First-principles data

SiCoGe (P-62m) by DFT (PBEsol) => unit cell volume (Z = 3) 120.1 Å³
Ca1 Pb4 Se3 Te2 (Cm, No. 8) by DFT (PBEsol) => unit cell volume (Z = 2) 600.4 Å³
Ag3 Hf3 Pt2 (P-62m, No. 189) by MACE-MPA-0 (machine-learned potential) => unit cell volume (Z = 1) 154.1 Å³
Ba1 Bi2 Sb1 (C2/m, No. 12) by r2SCAN+rVV10 => unit cell volume (8 atoms) 279.5 Å³
Co1 Fe1 Pt2 (Pmmm, No. 47) by rVV10 => unit cell volume 56.47 Å³, number of formula units Z 1
Mg1 O3 Zn2 (P3m1, No. 156) by rSCAN => unit cell volume 70.56 Å³, number of atoms in the cell 6, volume per atom 11.76 Å³
Fe2 Mo1 Pt3 (P4/mmm, No. 123) by EAM (force field) => unit cell volume 82.78 Å³, number of formula units Z 1, volume per atom 13.80 Å³
In1 Na1 S2 (I-42d, No. 122) by r2SCAN meta-GGA => unit cell volume 422.4 Å³, number of atoms in the cell 16
Hg3 S1 Se2 (Cmc2_1, No. 36) by r2SCAN meta-GGA => unit cell volume 683.8 Å³, number of atoms in the cell 24
As1 Y1 Zr1 (P4/nmm, No. 129) by HSE06 hybrid DFT => unit cell volume 133.2 Å³, number of formula units Z 2, volume per atom 22.21 Å³
Al1 Cr3 Si5 (C2, No. 5) by DFT (PBE) => unit cell volume (18 atoms) 219.6 Å³
Hf1 In2 (P4/mmm, No. 123) by rVV10 => unit cell volume 73.00 Å³, number of atoms in the cell 3
H4NiO2F2 (C2/m) by vdW-DF => unit cell volume (18 atoms) 156.8 Å³, volume per atom 8.712 Å³
Ba2 Ir1 O4 (I4/mmm, No. 139) by optB88-vdW => unit cell volume 222.2 Å³, number of formula units Z 2, volume per atom 15.87 Å³
Al1 C2 Mo2 N1 Sc2 (P6_3/mmc, No. 194) by r2SCAN meta-GGA => unit cell volume 198.6 Å³, number of formula units Z 2
N6 Ta1 W3 (P-31m, No. 162) by r2SCAN meta-GGA => unit cell volume 230.6 Å³, number of atoms in the cell 20